DFT (PBE) run on trigonal potassium europium gold arsenide KEuAu2As2 [P-3m1] (remark: another spin order may be lower) finished: total spin moment per formula unit = 6.83 μB
r2SCAN meta-GGA run on SrB6 [Pm-3m] finished: total spin moment per formula unit = 0.00 μB
r2SCAN meta-GGA run on monoclinic HfO2 [P21/c] finished: total spin moment per formula unit = 0.00 μB
r2SCAN meta-GGA run on monoclinic calcium iron nitride Ca2Fe2N3 [C2/m] finished: total spin moment per formula unit = 0.00 μB
HSEsol run on hexagonal potassium tantalum oxide KTaO2 [P63/mmc] finished: total spin moment per formula unit = 0.00 μB
r2SCAN meta-GGA run on MgNi4O5(O2)2 [P2/c] finished: total spin moment per formula unit = 0.00 μB
r2SCAN+rVV10 run on rhombohedral lanthanum oxide La2O3 [R-3c] finished: total spin moment per formula unit = 0.00 μB
r2SCAN+rVV10 run on cubic cesium thallium indium chloride Cs2TlInCl6 [Fm-3m] finished: total spin moment per formula unit = 0.00 μB
r2SCAN meta-GGA run on trigonal sodium chromium telluride NaCrTe2 [P-3m1] (remark: the magnetic order is undecided) finished: total spin moment per formula unit = 0.00 μB
r2SCAN meta-GGA run on orthorhombic tungsten oxide WO3 [Ima2] finished: total spin moment per formula unit = 0.00 μB
r2SCAN+rVV10 run on orthorhombic potassium gold sulfide K3AuS3 [Immm] finished: total spin moment per formula unit = 0.00 μB
r2SCAN meta-GGA run on orthorhombic Mg3Rh4Cu intermetallic [Pmmm] finished: total spin moment per formula unit = 0.00 μB